Compound & Space group & Theory & Volume of the unit cell [Å³] & Number of formula units Z \\
\hline
Sc2InN3 & I4/mmm & GGA-PBEsol & 140.3 & 2 \\